DFT results

## NbIr(101) (P4/mmm) deposited on MgO(100) (Fm$\bar{3}$m)
r2SCAN+rVV10 results
closest atomic contact across the interface: 2.20 Å
interface dipole: 2.08 eV

## TmTl(110) (Pm$\bar{3}$m) deposited on RbCaF$_3$(110) (Pm$\bar{3}$m)
r2SCAN+rVV10 results
closest atomic contact across the interface: 2.12 Å
interface dipole: 1.87 eV

## I-42d MgGeP2(001) on Fd-3m Ge(100)
r2SCAN+rVV10 results
closest atomic contact across the interface: 2.37 Å

## Immm V3B4(112) on P-3m1 CaMg2Bi2(0001)
r2SCAN+rVV10 results
closest atomic contact across the interface: 2.24 Å

## R-3m HgIn(10-14) on R-3m RbTbSe2(11-20), fit 2
r2SCAN+rVV10 results
closest atomic contact across the interface: 2.78 Å
interface dipole: 1.11 eV

## LaSb(100) (Fm$\bar{3}$m) deposited on BAs(110) (F$\bar{4}$3m)
r2SCAN+rVV10 results
closest atomic contact across the interface: 2.45 Å
interface dipole: -1.10 eV

## Nb(110) (Im$\bar{3}$m) deposited on IrSb$_3$(110) (Im$\bar{3}$)
r2SCAN+rVV10 results
closest atomic contact across the interface: 2.66 Å

## Fd-3m ZrW2(110) on Cc Cu2GeS3(010)
r2SCAN+rVV10 results
closest atomic contact across the interface: 2.31 Å
interface dipole: -0.62 eV

## Tb(10$\bar{1}$1) (P6$_3$/mmc) deposited on Ca$_3$SiO(001) (Pnma)
r2SCAN+rVV10 results
closest atomic contact across the interface: 2.32 Å
interface dipole: 1.28 eV

## RuAl(100) (Pm$\bar{3}$m) deposited on InSe(0001) (P6$_3$/mmc)
r2SCAN+rVV10 results
closest atomic contact across the interface: 2.44 Å
interface dipole: -0.60 eV

## P4/mmm TiAlN2(001) [rock salt (100)] on Pmn21 Ag3AsS4(010)
r2SCAN+rVV10 results
closest atomic contact across the interface: 2.30 Å
interface dipole: -3.02 eV

## ThN(110) (Fm$\bar{3}$m) deposited on Sr$_2$NBr(10$\bar{1}$1) (R$\bar{3}$m), fit 2
r2SCAN+rVV10 results
closest atomic contact across the interface: 2.16 Å
interface dipole: 1.44 eV